We ran r²SCAN on WFe$_{3}$Pd$_{12}$ (space group P4/mmm) and found that its unit cell volume is 232.8 Å³ and its number of atoms in the cell is 16. When Hf$_{2}$N (space group I4$_{1}$/amd) is calculated with PET-OMat-S (machine-learned potential), the unit cell volume is 188.8 Å³ and the number of atoms in the cell is 12.